| formula | space group | theory | result |
|---|---|---|---|
| K2VF6 | C2/m | r²SCAN+U | EFG tensor eigenvalue Vzz for K -0.31 ×10²¹ V/m²; potassium electric field gradient (EFG) asymmetry parameter 0.90; abs(CQ) for K 0.449 MHz; maximum potassium nuclear quadrupole resonance (NQR) frequency 0.253 MHz; EFG tensor eigenvalue Vzz for V 11.7 ×10²¹ V/m²; vanadium electric field gradient (EFG) asymmetry parameter 0.19 |
| YCu2Se3 | C2/m | r²SCAN | EFG tensor eigenvalue Vzz for Y -1.06 ×10²¹ V/m²; yttrium electric field gradient (EFG) asymmetry parameter 1 |
| La4Te3S4 | C2/m | r²SCAN+rVV10 | formation energy -2.11 eV atom⁻¹ |
| TlHgAsS3 | Cmce | r²SCAN+SOC | intrinsic σ/τ at 900 K 0.00070 ×10¹⁸ per Ω m s |